Calculated properties

Mn2PdO6 in No. 60, double counting: following, bands: pbesol, kelvin: 600, wavelength: 633 | PBEsol+DMFT at 600 K with no U on the anions | gap of the paramagnet in DMFT's optics 0.8 eV | reflectance at 633 nm by DMFT 35 % | absorption coefficient at 633 nm by DMFT 22.1 per μm | photon energy at which an insulator's absorption reaches 5 per μm by DMFT 0.9 eV | solar absorptance of an insulator's 200 nm film by DMFT 86 %